rock salt tantalum carbide by DFT-PBEsol -> unit cell volume 87.75 Å³, number of atoms in the cell 8
LN-type zinc metastannate by DFT-PBEsol -> unit cell volume (hexagonal axes, 30 atoms) 339.5 Å³, volume per atom 11.32 Å³